Calculated properties

r²SCAN+U predicts that K2FeF5 (C2/m, monoclinic) has a phonon entropy at 50 K of 20.8 J/(mol K), a phonon entropy at 100 K of 72.0 J/(mol K), a phonon entropy at 200 K of 162.4 J/(mol K), a phonon entropy at 298 K of 228.8 J/(mol K), a phonon entropy at 600 K of 359.2 J/(mol K) and a phonon entropy at 1000 K of 458.4 J/(mol K).

r2SCAN predicts that Y6Pt13Ga4 (Im-3m) has a CV,m at 50 K of 246 J/(mol K), a CV,m at 100 K of 435 J/(mol K), a CV,m at 200 K of 531 J/(mol K), a CV,m at 298 K of 554 J/(mol K), a CV,m at 600 K of 568 J/(mol K) and a CV,m at 1000 K of 573 J/(mol K).

r²SCAN+rVV10 gives amorphous Ti–Hf–Y–O (15.3 at.% Ti, 11.1 at.% Hf, 8.3 at.% Y and 65.3 at.% O) (remark: a learned potential made the glass) a phonon entropy at 300 K of 2.29 k_B per atom and an energy of zero-point motion of 69.7 meV/atom.

r²SCAN+rVV10 predicts that La2(C3H2O6)3·6H2O (R32, rhombohedral) has a phonon entropy at 50 K of 74 J/(mol K), a phonon entropy at 100 K of 212 J/(mol K), a phonon entropy at 200 K of 477 J/(mol K), a phonon entropy at 298 K of 700 J/(mol K), a phonon entropy at 600 K of 1251 J/(mol K) and a phonon entropy at 1000 K of 1770 J/(mol K).

r2SCAN gives In3CrZr3S8 (P2_1/m, monoclinic) a ΔE_hull of 73 meV/atom, a cohesive energy (E_coh) of 4.65 eV atom⁻¹, a density of states at the Fermi energy of 0.45 per eV per atom, an unenhanced Sommerfeld coefficient γ of 16.1 mJ/(mol K²) and a density ρ of 4.30 g cm⁻³.

r²SCAN+rVV10 gives Ge3Sb2O9 (P6_3/m, hexagonal) a CV,m at 50 K of 60 J/(mol K), a CV,m at 100 K of 127 J/(mol K), a CV,m at 200 K of 211 J/(mol K), a CV,m at 298 K of 259 J/(mol K), a CV,m at 600 K of 318 J/(mol K) and a CV,m at 1000 K of 336 J/(mol K).

r²SCAN+rVV10 predicts that Cu2MoSe4 (P-42m, tetragonal) has a CV,m at 50 K of 57.4 J/(mol K), a CV,m at 100 K of 110.6 J/(mol K), a CV,m at 200 K of 151.2 J/(mol K), a CV,m at 298 K of 163.1 J/(mol K), a CV,m at 600 K of 171.5 J/(mol K) and a CV,m at 1000 K of 173.6 J/(mol K).

r2SCAN predicts that Cs2NaMn(CN)6 (P2_1/c, monoclinic) has a CV,m at 50 K of 107 J/(mol K), a CV,m at 100 K of 179 J/(mol K), a CV,m at 200 K of 266 J/(mol K), a CV,m at 298 K of 304 J/(mol K), a CV,m at 600 K of 344 J/(mol K) and a CV,m at 1000 K of 368 J/(mol K).

PBEsol+DMFT predicts that NiVO4 (Imma) (+1.2% biaxial strain in the (001) plane) has a linear specific heat coefficient γ of 26.070 mJ/(mol K²).

PBEsol+DMFT gives TiCo3 (R-3m, rhombohedral) (on the lattice of WCo3) a linear specific heat coefficient γ of 24.568 mJ/(mol K²).

PBEsol+DMFT predicts that CaNbO3 (Imma, orthorhombic) has a linear specific heat coefficient γ of 6.190 mJ/(mol K²).

r2SCAN predicts that ZrPd5 (Cmmm) has a ΔE_hull of 0.0 meV/atom, a cohesive energy (E_coh) of 4.98 eV atom⁻¹, a density of states at the Fermi energy of 0.30 per eV per atom, an unenhanced Sommerfeld coefficient γ of 4.20 mJ/(mol K²) and a density ρ of 10.99 g cm⁻³.

PBEsol+DMFT gives MgCdRh8Zn4Sn2 (I4/mmm, tetragonal) a linear specific heat coefficient γ of 15.79 mJ/(mol K²).

PBEsol+DMFT predicts that Mn2AlB2 MAB phase has a linear specific heat coefficient γ of 17.330 mJ/(mol K²).

PBEsol gives B2 PdCu (Pm-3m, cubic) a directionally averaged linear coefficient of thermal expansion (CTE) at 300 K of 12.12 ppm/K, an overall Grueneisen parameter (T = 300 K) of 2.178, a constant-pressure heat capacity at 300 K of 49.32 J/(mol K) and an entropy at 298.15 K of 69.02 J/(mol K).

r2SCAN predicts that TbScGe (I4/mmm, tetragonal) has a CV,m at 50 K of 27.0 J/(mol K), a CV,m at 100 K of 53.7 J/(mol K), a CV,m at 200 K of 68.4 J/(mol K), a CV,m at 298 K of 71.7 J/(mol K), a CV,m at 600 K of 74.1 J/(mol K) and a CV,m at 1000 K of 74.4 J/(mol K).